Calculated properties

formula & space group & method & remark & ratio of bulk modulus to shear modulus & P-wave velocity V$_{P}$ [km/s] & shear wave velocity [km/s] & Debye sound velocity v$_{D}$ [km/s] & Debye characteristic temperature [K] & κ$_{L}$,min [W m⁻¹ K⁻¹] \\
\hline
C$_{18}$H$_{12}$Br$_{5}$Fe$_{2}$N$_{6}$S$_{6}$ & R3, #146 & r2SCAN+rVV10 & - & 2.51 & 3.02 & 1.54 & 1.73 & 209 & 0.56 \\
LT-TiPtGe & - & r²SCAN & - & 2.48 & 5.08 & 2.60 & 2.91 & 334 & 0.85 \\
intermetallic Ti$_{3}$Fe$_{8}$In & R3m, #160 & r²SCAN & metallic, and in good metals electrons carry most of the heat & 1.63 & 5.93 & 3.44 & 3.82 & 477 & 1.3 \\
intermetallic Y$_{3}$Rh$_{2}$Au & P4/mmm, #123 & r²SCAN & metallic, and in good metals electrons carry most of the heat & 3.26 & 4.14 & 1.93 & 2.17 & 235 & 0.58 \\
Sc$_{2}$Ir$_{12}$B$_{7}$ (scandium iridium boride) & P$\bar{6}$, #174 & r²SCAN & metallic, and in good metals electrons carry most of the heat & 4.20 & 4.90 & 2.08 & 2.36 & 303 & 0.94 \\
intermetallic Y$_{5}$Ir$_{2}$Pb & I4/mcm, #140 & r²SCAN & metallic, and in good metals electrons carry most of the heat & 2.88 & 3.37 & 1.64 & 1.84 & 186 & 0.42 \\
Mg2RuB6 & Pbam & r²SCAN & metallic, and in good metals electrons carry most of the heat & 1.45 & 9.44 & 5.66 & 6.27 & 886 & 2.6 \\
intermetallic Mg$_{3}$RhPd$_{2}$Ga$_{3}$ & P$\bar{6}$2m, #189 & r²SCAN & metallic, and in good metals electrons carry most of the heat & 2.70 & 4.70 & 2.34 & 2.63 & 310 & 0.82 \\
SrAg$_{2}$ZrF$_{8}$ (strontium silver zirconium fluoride) & Pmmm, #47 & r²SCAN & - & 3.12 & 4.48 & 2.12 & 2.39 & 291 & 0.81 \\
CrPd5Au2 & I4/mmm & r²SCAN & metallic, and in good metals electrons carry most of the heat & 3.27 & 4.27 & 1.99 & 2.24 & 268 & 0.74 \\
Y$_{2}$Pd$_{2}$O$_{5}$ (yttrium palladium oxide) & P4$_{2}$/m, #84 & r²SCAN & - & 3.16 & 5.67 & 2.68 & 3.01 & 387 & 1.1 \\
intermetallic Ti$_{4}$Co$_{5}$Zn & P4/mmm, #123 & r²SCAN & metallic, and in good metals electrons carry most of the heat & 1.72 & 6.29 & 3.60 & 4.00 & 506 & 1.4 \\